First-principles data

According to DFT-r2SCAN, LaNi2P2 in I4/mmm, #139 has a mass per unit volume of 6.84 g/cm³, a decomposition energy ΔEd (compound minus competing phases) of 21 meV/atom, a cohesive energy (E_coh) of 5.05 eV atom⁻¹ and a DOS(EF) of 0.39 per eV per atom.

At the DFT-r2SCAN level, Sr2Y2CP2 in C2/m shows a mass per unit volume of 3.56 g/cm³, a decomposition energy ΔEd (compound minus competing phases) of 71 meV/atom, a cohesive energy (E_coh) of 4.80 eV atom⁻¹ and a DOS(EF) of 0.21 per eV per atom.

According to DFT-r2SCAN, LaYZn2In2 in P-3m1, #164 has an optical dielectric constant (real part, 633 nm) of 0.44 and a dielectric loss factor ε″ at 633 nm wavelength of 18.

According to DFT-r2SCAN, a Se dopant on a Br site in matlockite-type BaFBr in P4/nmm, #129 (on 1 of 8 sublattice sites) has a cell parameter a of 4.514 Å, a lattice parameter c of 7.521 Å, a mean dopant-site bond length (CN = 9) of 3.400 Å and a volume change per atom of 0.499 %.

According to DFT-r2SCAN, ZnPtF5 in C2/c, #15 has a m*_DOS (electrons) of 9.0 mₑ, a conduction-band effective DOS at room temperature of 6.8e+20 per cm³, a splitting between the lowest CB and the next like-spin CB of 0.52 eV, an effective mass of a hole (m*h) of 0.69 mₑ, a hole DOS mass mdh of 7.9 mₑ and a VB effective density of states at room temperature of 5.6e+20 per cm³.

According to r²SCAN+rVV10, cubic SrTiO3 (110) grown on orthorhombic Sr2Ta2O7 (010) has a separation work of 1.09 J/m², a minimum interfacial distance of 2.38 Å and an interface dipole potential of 0.261 eV.

According to r²SCAN+rVV10, YTeF in P4/nmm, #129 has a distance between the nearest yttrium and fluorine atoms of 2.48 Å and a distance between the nearest yttrium and tellurium atoms of 3.10 Å.

At the DFT-PBEsol level, MgTe in P42/mnm, #136 (at a pressure of 2 GPa) (remark: without LO-TO splitting) shows a highest optical phonon frequency at Γ of 283 cm^-1.

According to HSE06+D3, a 2D sheet of SiSbSe3 in R-3, #148 (layer count 2) has a cleavage energy Ecl of 0.21 J/m².

According to DFT-r2SCAN, NaAgFe2S4 in I-4, #82 has a shear modulus G of 14 GPa and an E of 38 GPa.

According to DFT-PBEsol, In2Te in Fmm2, #42 ([100], [010] shear strain component = +5.4%) has an electronic density of states near the Fermi level (within about 0.2 eV) of 0.379 states/eV per atom, a ⟨vF⟩ of 7.777 10⁵ m/s, an E_strained − E_unstrained of 7.470 meV/atom and a tangential stress of 1.447 GPa.

At the r²SCAN shifted to the HSE06 gap level, Na2SrAsH in P4/mmm, #123 shows a calculated offset of the absorption onset above the band gap of 1.04 eV, a photon energy hν at the 10 per micron onset of direct absorption of 2.43 eV, a 589 nm absorption coefficient due to k-conserving transitions of 0.00 per μm and an ideal solar cell efficiency η (thickness L = 0.5 μm, direct absorption) of 8.4 %.

According to DFT-r2SCAN, HfNb5Mo4 in P4/mmm, #123 has an unscreened Drude plasma energy of 5.87 eV, a minimum unscreened plasma energy over polarizations of 4.32 eV, an energy of the lowest plasmon mode of 11.23 eV, a −ε1/ε2 at 633 nm of 0.08, a total solar absorptance of an opaque surface of 33 % and a luminous transmittance of a 10 nm thick film of 17 %.

At the DFT-r2SCAN level, MnC18N5H16O4 in P-1, #2 (remark: doubtful) shows a mh* (harmonic average over directions) of 1.432 mₑ.

According to r²SCAN+rVV10, S in R-3, #148 has a magnetic moment per atom of 0.00 μ_B/atom.

According to DFT-r2SCAN, Ti3Ni2Cu3 in P-62m, #189 has a density of states at the Fermi energy of 0.52 per eV per atom.

At the DFT-r2SCAN level, Hf2Ti4Sn3N3 in C2/c shows a bare plasma frequency ωpl of 3.98 eV, a Fermi velocity vF (rms) of 4.05 ×10⁵ m/s, a ρ·λ of 14.3 ×10⁻¹⁶ Ω m², a smallest intraband plasma frequency of 2.30 eV, an ωp,max of 4.66 eV and an electrical resistivity times electron mean free path (ρ·λ) for transport along the best axis of 10.9 ×10⁻¹⁶ Ω m².

According to SG4, Cs3K3P2 in R-3m, #166 has a cell volume per atom of 48.4 Å^3/atom.

According to r²SCAN+U, Sr2CrReO6 in Fm-3m, #225 has a Cr atomic magnetic moment μ(Cr) of 2.25 Bohr magnetons and a Re atomic magnetic moment μ(Re) of -0.85 Bohr magnetons.

According to r²SCAN with HSE06 band edges, Y on Ta's site in Y3TaO7 in C2221 has an emission FWHM at room temperature for electron capture in charge state -1 of 0.72 eV.

According to DFT-r2SCAN, RhIr3Ge4 in Pm, #6 has an imaginary dielectric function ε2 (interband only) at 3 eV of 13 and an imaginary dielectric function ε2 (interband only) at 5 eV of 12.

According to r²SCAN with HSE06 band edges, crystalline Mo3NbC4 in contact with a-Al2O3, interfacial oxygen 4.5 nm⁻² (remark: a learned potential made the glass; doubtful) has a hole Schottky barrier of 3.798 eV.

At the DFT-r2SCAN level, ScHf2Ti3 in P-62m, #189 shows an optical dielectric constant (real part, 633 nm) of 1.7 and a dielectric loss factor ε″ at 633 nm wavelength of 32.

At the PET-MAD-S 1.6 (machine-learned potential) level, Mg2La2Ag2Si3Ge in C2, #5 shows a lowest ω_opt(Γ) (< 0 if imaginary) of 74.87 cm^-1.

At the DFT-r2SCAN level, La2Rh2Al in Immm, #71 shows a ρλ along the worst axis of 27.7 ×10⁻¹⁶ Ω m².

According to DFT-r2SCAN, BaRh5As2 in Immm, #71 has an unscreened Drude plasma energy of 3.39 eV, a minimum unscreened plasma energy over polarizations of 3.06 eV, an energy of the lowest plasmon mode of 22.75 eV, a −ε1/ε2 at 633 nm of 0.16, a total solar absorptance of an opaque surface of 40 % and a luminous transmittance of a 10 nm thick film of 23 %.

At the DFT-HSE06 level, a N dopant on a Te site in Mg2CdZn2Te5 in I-4m2, #119 (crystallographic site 2c, frac. coords. [0, 0.5, 0.25]) shows an acceptor level (0/−1) above Ev of 0.12 eV and an acceptor level (0/−1) below Ec of 2.21 eV.

According to r²SCAN+rVV10, C11H12O5 in P-1, #2 has an E_above_hull of 231 meV/atom, a cohesive energy (E_coh) of 4.90 eV atom⁻¹ and a mass per unit volume of 1.56 g/cm³.

At the r²SCAN+rVV10 level, PuBr4 in C2/c, #15 shows an E_above_hull of 44 meV/atom, a cohesive energy (E_coh) of 3.47 eV atom⁻¹, a mass per unit volume of 5.35 g/cm³ and a ΔEf with SOC of -1.562 eV atom⁻¹.

At the r²SCAN+rVV10 level, B2 YAg (110) grown on tetragonal Ti5Te4 (100) shows a separation work of 0.99 J/m², a minimum interfacial distance of 2.89 Å and a contact potential difference Φ(YAg) − Φ(Ti5Te4) of -0.39 eV.

According to DFT-HSE06, TiZrSn2Sb2 in P4mm, #99 has a lowest ω_opt(Γ) (< 0 if imaginary) of 71.03 cm^-1.

According to DFT-r2SCAN, La2Al7 in P-3m1, #164 has a formation energy from the elements of -0.40 eV atom⁻¹.